Within r2SCAN+U, MgMnO₂ [R3̄m, No. 166] is found to have a largest atomic moment of 4.24 μB, a magnetisation of 0.00 T and a lead of parallel spins over the best other order of -43 meV per magnetic atom. Within r²SCAN, PdH [R3m, No. 160] is found to have a calculated band gap of 0.00 eV. When PdH (Fm-3m) is measured, the band gap is 0 eV (a metal, no gap).